Simulation summary

GGA-PBE predicts that tetragonal CaMgPH in P4/nmm has a cell volume V of 140.6 Å³ and a number of formula units Z of 2. r²SCAN predicts that trigonal Ce2CN2O2 in P-3m1 has a cell volume V (Z = 1) of 112.2 Å³. GGA-PBE predicts that tetragonal Ge5HfN8 in I-4 has a cell volume V of 348.0 Å³ and a number of formula units Z of 2. r²SCAN gives tetragonal AgCu2TaTe4 in P-42m a cell volume V (Z = 1) of 228.7 Å³. r²SCAN predicts that rhombohedral Sc6(CN2)3N4 in R-3m has a cell volume V (hexagonal axes, 228 atoms) of 2734 Å³. BEEF-vdW predicts that cubic IrCu2Al in F-43m has a cell volume V of 213.0 Å³ and a number of atoms in the cell of 16. r2SCAN+rVV10 predicts that C13H17BO3 in P-1 has a cell volume V (Z = 2) of 609.3 Å³ and a volume per atom of 8.960 Å³. AM05 gives HfAlC2 in P4/mmm a cell volume V of 44.91 Å³ and a number of atoms in the cell of 4. GGA-PBEsol gives cubic Cu2O in Pn-3m a cell volume V of 75.79 Å³, a number of formula units Z of 2 and a volume per atom of 12.63 Å³. GGA-PBEsol predicts that ZrNiGa in P-62m has a cell volume V (9 atoms) of 137.2 Å³. optB88-vdW gives cubic Ag3VSe4 in P-43m a cell volume V (8 atoms) of 230.6 Å³. r²SCAN predicts that trigonal La6N5F in P3_112 has a cell volume V of 663.8 Å³ and a number of atoms in the cell of 36. PET-OMAD-S+D3(BJ) (machine-learned potential) predicts that cubic CsPbBr3 in Pm-3m has a cell volume V of 194.5 Å³ and a number of atoms in the cell of 5. HSE predicts that trigonal Fe3Co4Si2 in P-3m1 (remark: doubtful) has a cell volume V of 102.4 Å³, a number of atoms in the cell of 9 and a volume per atom of 11.38 Å³. r²SCAN gives ZrNbTlC in P-6m2 a cell volume V (8 atoms) of 137.2 Å³. MACE-MPA-0 (machine-learned potential) predicts that triclinic La4Y3ScO12 in P-1 has a cell volume V (Z = 1) of 300.5 Å³. GGA-PBEsol predicts that L12 TaCo3 in Pm-3m has a cell volume V (Z = 1) of 46.53 Å³ and a volume per atom of 11.63 Å³. GGA-PBEsol gives orthorhombic Cs2YbBrCl3 in Cmme a cell volume V of 996.2 Å³ and a number of formula units Z of 4. SG4 predicts that monoclinic Ag2ZnGeSe3Te in Cm has a cell volume V of 407.1 Å³ and a number of atoms in the cell of 16. vdW-DF-cx gives orthorhombic Ta3NbS8 in Imm2 a cell volume V (24 atoms) of 448.8 Å³. DFT-LDA predicts that orthorhombic GaAl2P3 in C222 has a cell volume V (24 atoms) of 482.1 Å³. GGA-PBEsol predicts that orthorhombic Ba3SrO4 in Amm2 has a cell volume V of 405.1 Å³ and a number of atoms in the cell of 16. rMS-RPBEl predicts that trigonal Ru2Pt7 in P-31m has a cell volume V (9 atoms) of 131.6 Å³. DFT-LDA predicts that cubic HfTi3P4 in Pm-3m has a cell volume V of 123.4 Å³, a number of formula units Z of 1 and a volume per atom of 15.43 Å³.